{"formula": "Au2SnF8", "sg": "No. 2", "xc": "r2SCAN and r2SCAN+rVV10", "electronic permittivity": 3.27, "ionic permittivity": 3.31, "refractive index": 1.81, "birefringence": 0.484, "reflectance below the gap": 0.083, "electronic polarisability [Å³ per formula unit]": 16.1}
{"formula": "Co2TiSn", "sg": "No. 194", "xc": "DFT-r2SCAN", "resistivity times mean free path along worst axis [×10⁻¹⁶ Ω m²]": 52.0, "spin polarisation of current [%]": 100}
{"formula": "Cs2KPaS4", "sg": "P2/m", "xc": "r2SCAN+rVV10", "elastic constant (C44) [GPa]": 22.4, "elastic constant (C55) [GPa]": 12.7, "elastic constant (C66) [GPa]": 17.7, "elastic constant (C15) [GPa]": -0.3, "elastic constant (C25) [GPa]": 6.9, "elastic constant (C35) [GPa]": -2.3}
{"formula": "Cs2Pd(NO2)2Cl2", "sg": "No. 2", "xc": "DFT-r2SCAN", "energy of formation [eV per atom]": -1.04}
{"formula": "zinc-blende BN", "case": "Cu interstitial defect", "xc": "DFT-HSE06", "zero phonon line (hole capture at charge 0) [eV]": 4.50, "relaxation energy (hole capture at charge 0) [eV]": 1.18, "mean phonon energy (hole capture at charge 0) [meV]": 99, "classical barrier to nonradiative capture (hole capture at charge 0) [eV]": 2.32, "emission peak if radiative (hole capture at charge 0) [eV]": 3.32, "emission width at 300 K (hole capture at charge 0) [eV]": 0.82}
{"formula": "Ca4SiP4", "sg": "No. 218", "xc": "DFT-r2SCAN", "elastic constant (C11) [GPa]": 114, "elastic constant (C12) [GPa]": 35.1, "elastic constant (C44) [GPa]": 38.4}
{"formula": "Bi6Sb2Te9", "sg": "No. 166", "case": "statistically disordered mixed crystal", "xc": "r2SCAN+rVV10", "mixing energy [meV/atom]": 0.8, "interaction parameter [eV per shared site]": 0.009, "density [g/cm³]": 7.51, "volume above Vegard's law [%]": 0.1}
{"formula": "Sr2SnS3", "sg": "No. 15", "xc": "DFT-PBEsol", "theoretical band gap [eV]": 1.75}
{"formula": "Na6AuF12", "sg": "P-1", "xc": "DFT-r2SCAN", "electrons per atom (filled shells, Au 5d)": 7.9, "band centre from the valence band top (filled shells, Au 5d) [eV]": -6.53, "electrons per atom (filled shells, F 2p)": 5.6, "band centre from the valence band top (filled shells, F 2p) [eV]": -2.24}
{"formula": "Ni4AuAl3", "sg": "No. 123", "xc": "PET-OMat-S (machine-learned potential)", "remark": "without LO-TO splitting", "top optical phonon [cm⁻¹]": 348}
{"formula": "AcAgO2", "sg": "No. 194", "xc": "DFT-HSE06", "theoretical band gap [eV]": 3.95}
{"formula": "Sr3Sc2O6", "sg": "No. 139", "case": "N-for-O substitution, on the 4e position, fractional coordinates 0, 0, 0.3", "xc": "r2SCAN with HSE06 band edges", "remark": "further charges may be stable", "transition level above valence band (+2/0) [eV]": 1.14, "transition level below conduction band (+2/0) [eV]": 2.91, "transition level above valence band (0/-1) [eV]": 1.60, "transition level below conduction band (0/-1) [eV]": 2.45}